Simulation summary

Y2Bi2AsCl (space group P3m1) by r²SCAN+D3(BJ) => unit-cell volume (12 atoms) 357.8 Å³, volume per atom 29.82 Å³
Ag2PbGeS4 (space group Ama2) by r2SCAN => unit-cell volume (32 atoms) 729.3 Å³, volume per atom 22.79 Å³
GeSi2O6 (space group C2) by MACE-MPA-0 (machine-learned potential) => unit-cell volume 244.8 Å³, number of atoms in the cell 18, volume per atom 13.60 Å³
W2AuPd3 (space group Pmm2) by PBEsol => unit-cell volume 89.83 Å³, number of atoms in the cell 6